Calculated properties

K$_2$MnSbO$_6$ (space group Pnma, no. 62) / a learned potential, on a structure that the potential relaxed and DFT didn't / volume of the MLFF-optimized structure without DFT optimization 15.42 Å^3/atom / MLFF formation energy E$_{form}$ of the MLFF-optimised structure without DFT re-optimisation -1.771 eV/atom / MLIP energy above competing phases (MLIP-relaxed structure, no DFT relaxation) 49 meV/atom
ZrTa$_3$B$_4$ (space group Pm$\bar{3}$m, no. 221) / a learned potential, on a structure that the potential relaxed and DFT didn't / volume of the MLFF-optimized structure without DFT optimization 12.43 Å^3/atom / MLFF formation energy E$_{form}$ of the MLFF-optimised structure without DFT re-optimisation -0.646 eV/atom / MLIP energy above competing phases (MLIP-relaxed structure, no DFT relaxation) 209 meV/atom